Calculated properties

YNpO4(OH)2 in P-1, #2; HSE06 hybrid DFT; calculated band gap: 3.14 eV
MgInAlS4 in R3m, #160; r2SCAN meta-GGA; calculated band gap: 1.95 eV
MgGaVO4 in P4_1, #76; r2SCAN+U; calculated band gap: 1.69 eV
CaMg3Si3O10 in P-1; HSE06 hybrid DFT; calculated band gap: 5.38 eV
NiAs-type magnesium sulphide; DD-r2SCANH; calculated band gap: 5.33 eV
gold(III) selenide in C2/c, #15; HSE06 hybrid DFT; calculated band gap: 0.46 eV
Zr5Ru in P4/mmm, #123; r2SCAN meta-GGA; calculated band gap: 0.00 eV
MgTaN2 in I4_1/amd, #141; HSE06 hybrid DFT; calculated band gap: 0.00 eV